First-principles data

formula, symmetry, functional, remark, result
orthorhombic SnCdS2, "Pmmm, orthorhombic", rVV10, -, unit cell volume 92.91 Å³; number of formula units Z 1
tetragonal CoPd4Ni4, "I4/mmm, tetragonal", DFT (r2SCAN), -, unit cell volume 230.4 Å³; number of formula units Z 2; volume per atom 12.80 Å³
monoclinic BaCu7HgIn7O16, "C2/m, monoclinic", hybrid DFT (HSE06), -, unit cell volume 930.6 Å³; number of formula units Z 2
Cu3Ag2Zn, Cmmm, DFT-PBEsol, -, unit cell volume (24 atoms) 325.0 Å³
monoclinic Sr3Pd2Ag4, "C2/m, monoclinic", DFT (r2SCAN), -, unit cell volume 455.8 Å³; number of atoms in the cell 18; volume per atom 25.32 Å³
AgSn, Pm-3m, PET-OMAD-S (machine-learned potential), -, unit cell volume (Z = 1) 41.85 Å³; volume per atom 20.92 Å³
tetragonal ZrTi2MoGe2, "P4mm, tetragonal", DFT-PBEsol, -, unit cell volume (Z = 1) 97.37 Å³
cubic LiCo2Ge, "Fm-3m, cubic", PET-OMAD-S (machine-learned potential), -, unit cell volume 168.2 Å³; number of formula units Z 4
tetragonal MnCo5As, "P4/mmm, tetragonal", hybrid DFT (HSE06), doubtful, unit cell volume 95.23 Å³; number of formula units Z 1
rhombohedral SrNiCuZn, "R3m, rhombohedral", r2SCAN+rVV10, -, unit cell volume (hexagonal axes) 234.7 Å³; number of formula units Z 3; volume per atom 19.56 Å³
orthorhombic MgPtPdSi, "Pmmm, orthorhombic", MACE-MPA-0 (machine-learned potential), -, unit cell volume 58.38 Å³; number of formula units Z 1; volume per atom 14.59 Å³
hexagonal rubidium antimonide, -, r2SCAN+rVV10, -, unit cell volume (8 atoms) 383.1 Å³